crystal  space group  method  result
orthorhombic Pd2In2Sn  Pmmn  r2SCAN  interband ε2 (0.5 eV) 49; interband ε2 (0.75 eV) 38; interband ε2 (1 eV) 30; interband ε2 (1.25 eV) 30; interband ε2 (1.5 eV) 28; interband ε2 (2 eV) 19
orthorhombic HfTaWMo  Pmmm  PET-MAD-S 1.6 (machine-learned potential)  lowest optical phonon at the zone centre (negative if imaginary) 105.3 cm⁻¹
interface between Hf5Sn3 and AlN(0001)  -  r2SCAN  interface energy 1.66 J/m²
orthorhombic Y2MnGe4O12  Cmme  HSE06  sizes of the largest moments within atomic spheres (Mn) 4.24 μB